Calculations on Sc2PtGa [Fm-3m, #225] with PBE yield a unit cell volume (16 atoms) of 297.1 Å³ and a volume per atom of 18.57 Å³.
With PBEsol, we obtain for In2GaP3 [P3m1, #156] a unit-cell volume (6 atoms) of 141.6 Å³ and a volume per atom of 23.61 Å³.
With r2SCAN, we obtain for Hf2TiN3 [I4/mmm, #139] a conventional cell volume of 132.4 Å³, a number of formula units Z of 2 and a volume per atom of 11.04 Å³.
Calculations on ZrNiCuSi2 [I-4m2] with LDA yield a unit-cell volume (Z = 2) of 133.3 Å³ and a volume per atom of 13.33 Å³.
With HSE12, we obtain for LaRu2Zn2C [P4/mmm, #123] a volume of the unit cell of 94.32 Å³ and a number of atoms in the cell of 6.
With r2SCAN, we obtain for RbYF4 [P2_1/c, #14] a unit cell volume of 382.1 Å³ and a number of formula units Z of 4.
Calculations on Zr2Al [Amm2] with HISS yield a conventional cell volume (12 atoms) of 253.9 Å³.
With LDA, we obtain for diamond-cubic Ge [Fd-3m] a volume of the conventional unit cell of 182.9 Å³, a number of atoms in the cell of 8 and a volume per atom of 22.87 Å³.